Calculated properties

BLYP gives TlScTe2 [R3m] a lowest zone-center optical phonon frequency (negative if imaginary) of 34.71 cm-1.

DFT-r2SCAN predicts that TiSiC2 [P-4m2] (at 10 GPa) has a lowest zone-center optical phonon frequency (negative if imaginary) of 271.6 cm-1, an average lattice thermal conductivity at 300 K of 101.5 W m-1 K-1, a basal-plane (⊥ c) lattice thermal conductivity at T = 300 K of 123.3 W m-1 K-1 and an average κL at 300 K (isotopically pure) of 111.8 W m-1 K-1.

PET-MAD-S 1.6 (machine-learned potential) predicts that AgCu2I4 [P-42m] (+1.2% biaxial strain in the (001) plane) has a lowest zone-center optical phonon frequency (negative if imaginary) of 43.82 cm-1.

DFT-r2SCAN gives CsKO2Cl [Cm] a lowest zone-center optical phonon frequency (negative if imaginary) of 39.73 cm-1.

DFT-PBEsol predicts that ZrMoN [#129] (at a pressure of 16 GPa) has a lowest zone-center optical phonon frequency (negative if imaginary) of 141.1 cm-1.

DFT-r2SCAN predicts that CuZn₂GaTe₄ [#121] (+0.8% equibiaxial strain in (100)) has a lowest zone-center optical phonon frequency (negative if imaginary) of 58.83 cm-1.

DFT-r2SCAN gives MgNb₂Ti [#123] (cell parameters taken from MgZr₂Ti) a lowest zone-center optical phonon frequency (negative if imaginary) of 69.99 cm-1.

DFT-r2SCAN predicts that TiZnNi6 [Cmmm] (on the lattice of ZrTiNi6) has a lowest zone-center optical phonon frequency (negative if imaginary) of 97.76 cm-1.

DFT-r2SCAN gives MnP-type NiGe (+1% strain applied along the [001] axis) a lowest zone-center optical phonon frequency (negative if imaginary) of 104.6 cm-1.

DFT-PBEsol predicts that NaZnSeH [#166] (+1.5% equibiaxial strain in (112̄0)) has a lowest zone-center optical phonon frequency (negative if imaginary) of 45.22 cm-1, a relative permittivity εr (electronic contribution, averaged over directions) of 5.204 and a direction-averaged n(0) of 2.281.

SOGGA gives BaPbNb₂O₆ [#225] (at a pressure of 7.5 GPa) a lowest zone-center optical phonon frequency (negative if imaginary) of 51.07 cm-1.

DFT-r2SCAN gives LaLuV₂O₈ [#119] (+1% equibiaxial strain in (001)) a lowest zone-center optical phonon frequency (negative if imaginary) of 91.73 cm-1, a relative permittivity εr (electronic contribution, averaged over directions) of 3.993, a direction-averaged n(0) of 1.998 and a ne − no of 0.197.

DFT-PBEsol gives Sc₄HfRu [#123] a lowest zone-center optical phonon frequency (negative if imaginary) of 58.45 cm-1, a phonon-limited basal-plane resistivity at 300 K of 69.45 μΩ cm, a phonon-induced electrical resistivity in the c direction at 300 K of 88.05 μΩ cm, a total EPC strength λ of 0.611 and an electron mean free path (EMFP) at 300 K of 2.716 nm.

HSE06+D3 gives YHBrI [P63mc] (at 1 GPa) a lowest zone-center optical phonon frequency (negative if imaginary) of 16.70 cm-1.

DFT-PBEsol gives CsLiCu₂Br₄ [#23] a lowest zone-center optical phonon frequency (negative if imaginary) of 14.77 cm-1, a relative permittivity εr (electronic contribution, averaged over directions) of 3.350 and a direction-averaged n(0) of 1.830.

DFT-PBEsol predicts that BeZnTe₂ [#156] (-0.75% equibiaxial strain in (0001)) has a lowest zone-center optical phonon frequency (negative if imaginary) of 50.76 cm-1, an average lattice thermal conductivity at 300 K of 21.21 W m-1 K-1, a basal-plane (⊥ c) lattice thermal conductivity at T = 300 K of 23.08 W m-1 K-1, a κL,c(300 K) of 17.46 W m-1 K-1 and an average κL at 300 K (isotopically pure) of 23.29 W m-1 K-1.

PET-OMat-S (machine-learned potential) predicts that HfRhPtSi [#119] has a lowest zone-center optical phonon frequency (negative if imaginary) of 62.16 cm-1.

DFT-r2SCAN gives HfRuIrAl [F-43m] a lowest zone-center optical phonon frequency (negative if imaginary) of 175.9 cm-1.

MACE-MPA-0 (machine-learned potential) predicts that HfTaNbAl₉ [#42] has a lowest zone-center optical phonon frequency (negative if imaginary) of 86.45 cm-1.

DFT-PBEsol predicts that HgZn4SSe4 [R3m] (+0.5% biaxial strain in the (10-10) plane) has a lowest zone-center optical phonon frequency (negative if imaginary) of 22.29 cm-1.

DFT-r2SCAN predicts that Rb₂AuF [#166] has a lowest zone-center optical phonon frequency (negative if imaginary) of 57.11 cm-1, a relative permittivity εr (electronic contribution, averaged over directions) of 3.337, a direction-averaged n(0) of 1.827 and a ne − no of -0.205.

optB88-vdW predicts that SrPb₂SiCl₂ [#71] has a lowest zone-center optical phonon frequency (negative if imaginary) of 39.47 cm-1.

DFT-PBEsol predicts that Ca₄O₃ [#215] has a lowest zone-center optical phonon frequency (negative if imaginary) of 165.5 cm-1, an average lattice thermal conductivity at 300 K of 14.26 W m-1 K-1 and an average κL at 300 K (isotopically pure) of 14.59 W m-1 K-1.

SevenNet-l3i5 (machine-learned potential) gives Li₂AlF₆ [#164] a lowest zone-center optical phonon frequency (negative if imaginary) of 62.79 cm-1.